Simulation summary

With DFT (PBE), we obtain for Ca2TiMnO6 (P4/mmm) (remark: not the ground state) a magnetic moment of 3.00 μB per formula unit.
Calculations on Mn2OsGa (F-43m) with OFR2 yield a total spin moment per formula unit of 1.02 μB.
With rev-vdW-DF2, we obtain for LaOI (P4/nmm) a net moment of 0.00 μB/formula unit.
With r²SCAN+rVV10, we obtain for ZrSbF7 (Cmme) a net moment of 0.00 μB per formula unit.
Calculations on La2YCo (Pnma) with DFT (r2SCAN) (remark: the magnetic order is undecided) yield a magnetic moment of 0.00 μB/formula unit.
With DFT (r2SCAN), we obtain for Cu2PdGeO5 (P2/m) (remark: the magnetic order is undecided) a magnetic moment of 0.06 μB per formula unit.
With r²SCAN+rVV10, we obtain for RbCeZnSe3 (Cmcm) a magnetic moment per formula unit of 1.00 μB.
With hybrid DFT (HSE06), we obtain for La2TaO5(OH) (P21/c) a net magnetic moment of 0.00 μB/formula unit.
With DFT (r2SCAN), we obtain for Ti3Ga2N2 (R-3m) a net magnetic moment per formula unit of 0.00 μB.
Calculations on D019 Fe3Ge (P63/mmc) with DFT (r2SCAN) yield a magnetic moment per formula unit of 7.62 μB.
Calculations on Sr2TiSnN4 (I-4) with DFT (r2SCAN) yield a magnetic moment of 0.00 μB per formula unit.
With r²SCAN+U, we obtain for Rb17Fe5O16 (Cm) (remark: the magnetic order is undecided) a total magnetic moment per formula unit of 5.00 μB.
Calculations on TaGe2 (tantalum digermanide) (I4/mmm) with r²SCAN+rVV10 yield a magnetic moment of 0.00 μB/formula unit.
Calculations on Heusler Ni2TiSn with PBE+D3 yield a total spin moment per formula unit of 0.00 μB.
Calculations on CaLaAuSi3 (P6/mmm) with DFT (r2SCAN) yield a net magnetic moment per formula unit of 0.00 μB.
With DFT (r2SCAN), we obtain for NiPt3S4 (P42/m) a magnetic moment of 0.00 μB/formula unit.